DFT results

| Compound | Symmetry | Theory | Mean distance from the Tl site to its 7 nearest neighbours [Å] |
|---|---|---|---|
| thallium lead bromide (Tl2PbBr4) | C2/m, monoclinic | DFT-HSE06 | 3.459 |